Calculations on Na3InAs2 [#14] with DFT-r2SCAN yield an average net Bader charge per Na atom of 0.82 e, an average net Bader charge per In atom of 0.59 e and an average net Bader charge per As atom of -1.52 e. With DFT-r2SCAN, we obtain for Mg2AuGa [#11] an average net Bader charge per Mg atom of 1.56 e, an average net Bader charge per Au atom of -2.23 e and an average net Bader charge per Ga atom of -0.89 e. With DFT-r2SCAN, we obtain for PdAg4Zn15 [#123] an average net Bader charge per Pd atom of -0.65 e, an average net Bader charge per Ag atom of -0.38 e and an average net Bader charge per Zn atom of 0.14 e. Calculations on CaMg3Bi3 [#148] with r²SCAN+rVV10 yield an average net Bader charge per Ca atom of 1.40 e, an average net Bader charge per Mg atom of 1.50 e and an average net Bader charge per Bi atom of -1.96 e. Calculations on Y5RuGe2 [Pnma] with DFT-r2SCAN yield an average net Bader charge per Y atom of 1.44 e, an average net Bader charge per Ru atom of -2.74 e and an average net Bader charge per Ge atom of -2.23 e. Calculations on Ba2NiGa7 [#115] with DFT-r2SCAN yield an average net Bader charge per Ba atom of 1.20 e, an average net Bader charge per Ni atom of -0.41 e and an average net Bader charge per Ga atom of -0.28 e. With r²SCAN+rVV10, we obtain for PbMgGeCl6 [#163] an average net Bader charge per Pb atom of 1.38 e, an average net Bader charge per Mg atom of 1.74 e, an average net Bader charge per Ge atom of 1.20 e and an average net Bader charge per Cl atom of -0.72 e. With r²SCAN+rVV10, we obtain for K4SnBr6 [R-3c] an average net Bader charge per K atom of 0.85 e, an average net Bader charge per Sn atom of 1.14 e and an average net Bader charge per Br atom of -0.76 e. Calculations on Cs2CuHgCl6 [#139] with r²SCAN+U+rVV10 yield an average net Bader charge per Cs atom of 0.88 e, an average net Bader charge per Cu atom of 0.99 e, an average net Bader charge per Hg atom of 0.91 e and an average net Bader charge per Cl atom of -0.61 e. Calculations on HoCoB5O10 [#14] with r²SCAN+U yield an average net Bader charge per Ho atom of 2.31 e, an average net Bader charge per Co atom of 1.46 e, an average net Bader charge per B atom of 2.43 e and an average net Bader charge per O atom of -1.59 e. With r²SCAN+rVV10, we obtain for RbTbIn2I6 [#146] an average net Bader charge per Rb atom of 0.83 e, an average net Bader charge per Tb atom of 1.90 e, an average net Bader charge per In atom of 0.65 e and an average net Bader charge per I atom of -0.67 e. Calculations on Cu3VO6 [#36] with DFT-r2SCAN yield an average net Bader charge per Cu atom of 1.28 e, an average net Bader charge per V atom of 2.25 e and an average net Bader charge per O atom of -1.02 e. Calculations on Bi2MgCrO6 [P-1] with r²SCAN+U yield an average net Bader charge per Bi atom of 1.96 e, an average net Bader charge per Mg atom of 1.76 e, an average net Bader charge per Cr atom of 2.06 e and an average net Bader charge per O atom of -1.29 e. With DFT-r2SCAN, we obtain for CaAlGe [P-6m2] an average net Bader charge per Ca atom of 1.36 e, an average net Bader charge per Al atom of 1.12 e and an average net Bader charge per Ge atom of -2.49 e. Calculations on V2Ru3Si [#65] with DFT-r2SCAN yield an average net Bader charge per V atom of 1.14 e, an average net Bader charge per Ru atom of -0.93 e and an average net Bader charge per Si atom of 0.53 e. With DFT-r2SCAN, we obtain for K2PdF6 [#164] an average net Bader charge per K atom of 0.91 e, an average net Bader charge per Pd atom of 1.87 e and an average net Bader charge per F atom of -0.62 e. Calculations on Fr2HgI4 [#11] with r²SCAN+rVV10 yield an average net Bader charge per Fr atom of 0.84 e, an average net Bader charge per Hg atom of 0.40 e and an average net Bader charge per I atom of -0.52 e. Calculations on Sr3SnS4 [#25] with r²SCAN+rVV10 yield an average net Bader charge per Sr atom of 1.52 e, an average net Bader charge per Sn atom of 1.00 e and an average net Bader charge per S atom of -1.39 e. Calculations on C9H14CdKN3O10 [P-1] with r²SCAN+rVV10 yield an average net Bader charge per K atom of 0.90 e, an average net Bader charge per Cd atom of 1.34 e, an average net Bader charge per C atom of 1.10 e, an average net Bader charge per O atom of -1.26 e, an average net Bader charge per N atom of -1.30 e and an average net Bader charge per H atom of 0.31 e. Calculations on Mg5Rh6Te [Cmmm] with DFT-r2SCAN yield an average net Bader charge per Mg atom of 1.59 e, an average net Bader charge per Rh atom of -1.36 e and an average net Bader charge per Te atom of 0.18 e. Calculations on Sr3MgTa2O9 [P-3m1] with DFT-r2SCAN yield an average net Bader charge per Sr atom of 1.64 e, an average net Bader charge per Mg atom of 1.76 e, an average net Bader charge per Ta atom of 2.97 e and an average net Bader charge per O atom of -1.40 e. Calculations on BaGa2Se2S2 [#66] with r²SCAN+rVV10 yield an average net Bader charge per Ba atom of 1.53 e, an average net Bader charge per Ga atom of 1.20 e, an average net Bader charge per Se atom of -0.92 e and an average net Bader charge per S atom of -1.04 e. With r²SCAN+rVV10, we obtain for Ba2SnTe2F2 [#115] an average net Bader charge per Ba atom of 1.57 e, an average net Bader charge per Sn atom of 0.67 e, an average net Bader charge per Te atom of -1.04 e and an average net Bader charge per F atom of -0.87 e. With r²SCAN+rVV10, we obtain for In3Se2S2 [#12] an average net Bader charge per In atom of 1.20 e, an average net Bader charge per Se atom of -0.83 e and an average net Bader charge per S atom of -0.97 e. With r²SCAN+rVV10, we obtain for Rb2SrCdBi2 [#26] an average net Bader charge per Rb atom of 0.68 e, an average net Bader charge per Sr atom of 1.39 e, an average net Bader charge per Cd atom of 0.06 e and an average net Bader charge per Bi atom of -1.41 e. Calculations on Cs3Li2PuBr9 [#164] with r²SCAN+U yield an average net Bader charge per Cs atom of 0.87 e, an average net Bader charge per Li atom of 0.91 e, an average net Bader charge per Pu atom of 2.09 e and an average net Bader charge per Br atom of -0.72 e. Calculations on Mg3Pt3Ga2 [#193] with DFT-r2SCAN yield an average net Bader charge per Mg atom of 1.57 e, an average net Bader charge per Pt atom of -1.95 e and an average net Bader charge per Ga atom of 0.58 e. With DFT-r2SCAN, we obtain for AgAu2Sn4 [#12] an average net Bader charge per Ag atom of -0.26 e, an average net Bader charge per Au atom of -0.90 e and an average net Bader charge per Sn atom of 0.51 e. With r²SCAN+rVV10, we obtain for AuSn3Se4 [#139] an average net Bader charge per Au atom of 0.09 e, an average net Bader charge per Sn atom of 0.96 e and an average net Bader charge per Se atom of -0.74 e. Calculations on Gd2Cl3 [#12] with r²SCAN+rVV10 yield an average net Bader charge per Gd atom of 1.16 e and an average net Bader charge per Cl atom of -0.77 e. With DFT-r2SCAN, we obtain for CoPd5P [#123] an average net Bader charge per Co atom of 0.64 e, an average net Bader charge per Pd atom of -0.14 e and an average net Bader charge per P atom of 0.09 e. Calculations on AuIn [#194] with DFT-r2SCAN yield an average net Bader charge per Au atom of -0.74 e and an average net Bader charge per In atom of 0.74 e.